Compound & Symmetry & Method & Volume per atom [Å³/atom] \\
\hline
RbTiCdAs2 & Pmmn & r2SCAN & 27 \\
BaHfOS2 & P4/mmm & r2SCAN & 21 \\
PaTaO5 & C2/c & r2SCAN & 14 \\
C$_{12}$H$_{10}$CdN$_2$O$_4$ & I4$_1$22 & r2SCAN+rVV10 & 10 \\